1. Cd₂Zn₃S₃Te₂ in R3m, No. 160: r2SCAN meta-GGA cell volume (hexagonal axes) 760.2 Å³, number of atoms in the cell 30, volume per atom 25.34 Å³
2. LaTi₂O₆ in I4̄2m, No. 121: MACE-MPA-0 (machine-learned potential) cell volume (Z = 2) 235.0 Å³
3. TiZr₂S₆ in C2/m, No. 12: DFT-LDA cell volume (Z = 2) 356.5 Å³
4. TiCoP in F4̄3m, No. 216: DFT-LDA cell volume 153.4 Å³, number of formula units Z 4
5. Br in P21/c: SevenNet-l3i5+D3(BJ) (machine-learned potential) (remark: doubtful: it relaxed to a cell whose proportions differ from the given one's by over 8%) cell volume 125.7 Å³, number of atoms in the cell 4
6. wurtzite gallium antimonide: DFT (PBEsol) cell volume 116.3 Å³, number of atoms in the cell 4
7. CaY₂ZrN₄ in P2/m, No. 10: r2SCAN meta-GGA cell volume (8 atoms) 111.1 Å³, volume per atom 13.89 Å³
8. PaNbO₅ in Pbcm, No. 57: r2SCAN meta-GGA cell volume (Z = 4) 402.9 Å³